{"formula": "Ti3Te4", "sg": "R-3", "xc": "r2SCAN", "volume of the unit cell (hexagonal axes, 42 atoms) [Å³]": 1209}
{"formula": "CaSrHf2O6", "sg": "Pmm2", "xc": "PBE", "unit-cell volume [Å³]": 143.0, "number of atoms in the cell": 10, "volume per atom [Å³]": 14.30}
{"formula": "DyRhSi", "sg": "Pnma", "xc": "r2SCAN", "unit cell volume [Å³]": 214.2, "number of formula units Z": 4, "volume per atom [Å³]": 17.85}
{"formula": "chalcopyrite CuGaS2", "xc": "r2SCAN", "conventional cell volume (Z = 4) [Å³]": 297.4}
{"formula": "Fr2KI3", "sg": "P-3m1", "xc": "PBEsol", "unit-cell volume (Z = 1) [Å³]": 318.8, "volume per atom [Å³]": 53.14}
{"formula": "TlInCdGeSe4", "sg": "I222", "xc": "PBEsol", "cell volume (16 atoms) [Å³]": 414.7, "volume per atom [Å³]": 25.92}
{"formula": "NaAgGaBO4", "sg": "I-4", "xc": "PBEsol", "cell volume [Å³]": 174.3, "number of atoms in the cell": 16}
{"formula": "LiFe6Ge4", "sg": "R-3m", "xc": "PBEsol", "volume of the unit cell (hexagonal axes) [Å³]": 407.9, "number of atoms in the cell": 33}
{"formula": "LiYI4", "sg": "C2/m", "xc": "PET-OMat-S+D3(BJ) (machine-learned potential)", "unit cell volume [Å³]": 1730, "number of formula units Z": 8, "volume per atom [Å³]": 36.04}
{"formula": "PbVOF5", "sg": "Ima2", "xc": "PBE", "cell volume V [Å³]": 870.4, "number of atoms in the cell": 32}
{"formula": "BaTi4O9", "sg": "Pmmn", "xc": "BLYP", "cell volume [Å³]": 367.9, "number of formula units Z": 2}
{"formula": "NiPd3Au3Al", "sg": "C222", "xc": "PBEsol", "unit-cell volume (32 atoms) [Å³]": 473.8, "volume per atom [Å³]": 14.81}
{"formula": "YInSi2O7", "sg": "C2", "xc": "PET-OMat-S (machine-learned potential)", "unit-cell volume [Å³]": 282.4, "number of formula units Z": 2}
{"formula": "CsOs2O6", "sg": "Fd-3m", "xc": "PBE", "cell volume [Å³]": 1071, "number of formula units Z": 8, "volume per atom [Å³]": 14.88}
{"formula": "Dy3Os", "sg": "Pnma", "xc": "r2SCAN", "cell volume V (16 atoms) [Å³]": 420.3}
{"formula": "W3Te4", "sg": "P63/m", "xc": "vdW-DF3-opt2", "conventional cell volume [Å³]": 335.2, "number of formula units Z": 2}
{"formula": "TaRu3", "sg": "Pm-3m", "xc": "HISS", "unit-cell volume [Å³]": 56.59, "number of atoms in the cell": 4}
{"formula": "SnBi2Se2Te2", "sg": "R3m", "xc": "optB86b-vdW", "volume of the unit cell (hexagonal axes, 21 atoms) [Å³]": 654.2, "volume per atom [Å³]": 31.15}
{"formula": "InNbP2O8", "sg": "C2/m", "xc": "PBEsol", "conventional cell volume [Å³]": 374.0, "number of formula units Z": 2, "volume per atom [Å³]": 15.58}
{"formula": "Rb2NaInBr4", "sg": "P2/m", "xc": "vdW-DF2", "unit cell volume [Å³]": 308.1, "number of formula units Z": 1}
{"formula": "CsBaPS4", "sg": "Pnma", "xc": "r2SCAN", "unit cell volume (Z = 4) [Å³]": 821.2}
{"formula": "B33 HfPt", "sg": "Cmcm", "xc": "PBE+D3", "unit cell volume [Å³]": 147.6, "number of atoms in the cell": 8}
{"formula": "DyBeGe", "sg": "P-6m2", "xc": "r2SCAN", "unit-cell volume [Å³]": 160.4, "number of atoms in the cell": 9}
{"formula": "In2CN", "sg": "R-3m", "xc": "LDA", "unit cell volume (hexagonal axes, 12 atoms) [Å³]": 155.9}
{"formula": "K4ZnBi2", "sg": "R-3m", "xc": "r2SCAN", "cell volume V (hexagonal axes) [Å³]": 941.7, "number of atoms in the cell": 21}
{"formula": "chalcopyrite CuGaTe2", "xc": "PBE", "unit-cell volume [Å³]": 452.1, "number of atoms in the cell": 16, "volume per atom [Å³]": 28.25}
{"formula": "AgGeTeS", "sg": "Cm", "xc": "r²SCAN+rVV10", "volume of the unit cell [Å³]": 199.4, "number of formula units Z": 2}
{"formula": "TiVS2Se2", "sg": "P-6m2", "xc": "rVV10", "unit cell volume [Å³]": 121.7, "number of formula units Z": 1}
{"formula": "KMo2O4", "sg": "Fd-3m", "xc": "MACE-MPA-0 (machine-learned potential)", "remark": "not the ground state", "cell volume V (56 atoms) [Å³]": 878.2}
{"formula": "CdZn3Te2S2", "sg": "Amm2", "xc": "Stillinger-Weber (force field)", "unit cell volume (16 atoms) [Å³]": 404.2}
{"formula": "YCrS3", "sg": "Pnma", "xc": "r2SCAN", "unit cell volume (20 atoms) [Å³]": 363.8}
{"formula": "La3BiO", "sg": "Pm-3m", "xc": "r²SCAN+rVV10", "unit cell volume (5 atoms) [Å³]": 128.8, "volume per atom [Å³]": 25.76}